{"formula": "intermetallic La2Ni2Zn", "sg": "Cmmm", "xc": "r²SCAN", "cell volume V [Å³]": 214.0, "number of formula units Z": 2, "volume per atom [Å³]": 21.40}
{"formula": "TlCr2Cl6", "sg": "P21/m", "xc": "r²SCAN+U+rVV10", "unit cell volume (Z = 2) [Å³]": 477.7}
{"formula": "Ni3CuAlSi3 (nickel copper aluminum silicide)", "sg": "R3", "xc": "r²SCAN", "unit cell volume (hexagonal axes) [Å³]": 279.6, "number of atoms in the cell": 24}
{"formula": "3C-silicon carbide", "sg": "F-43m", "xc": "PBE", "unit cell volume [Å³]": 83.90, "number of formula units Z": 4}
{"formula": "intermetallic MgTiAu4", "sg": "P4/mmm", "xc": "SevenNet-l3i5 (machine-learned potential)", "volume of the conventional unit cell [Å³]": 107.2, "number of formula units Z": 1}
{"formula": "Ba2Mg2As2O", "sg": "I4/mmm", "xc": "SevenNet-0 (machine-learned potential)", "remark": "doubtful: it relaxed to a cell whose proportions differ from the given one's by over 8%", "unit cell volume [Å³]": 370.2, "number of formula units Z": 2}
{"formula": "gurimite (barium orthovanadate)", "xc": "PBEsol", "unit-cell volume (hexagonal axes) [Å³]": 603.2, "number of formula units Z": 3}
{"formula": "Ba2RuTaO6 (barium ruthenium tantalum oxide)", "sg": "P4/mmm", "xc": "PBE", "cell volume V [Å³]": 136.5, "number of atoms in the cell": 10}